Calculated properties

Formula; Symmetry; Functional; Result
WNbSrTe5; P-1; r2SCAN; "unit cell volume 2410 Å³; number of formula units Z 10"
SnSc2PtO6; R3; HSE06; unit cell volume (hexagonal axes, 30 atoms) 364.6 Å³
OsNi2Ta2; I4/mmm; PBE; "unit cell volume 143.9 Å³; number of formula units Z 2"
NaAsS2; P21/c; optB86b-vdW; "cell volume V 367.4 Å³; number of formula units Z 4"
Cu4Ca3Sr; P3m1; PBEsol; "unit cell volume 213.2 Å³; number of atoms in the cell 8; volume per atom 26.65 Å³"
TiCa2O4; Pbam; rigid-ion Morse (force field); unit-cell volume (14 atoms) 174.8 Å³
NiZrGe; P4/nmm; r2SCAN; cell volume (6 atoms) 94.70 Å³
gallium antimonide; Pa-3; PBEsol; "volume of the unit cell 415.6 Å³; number of atoms in the cell 16"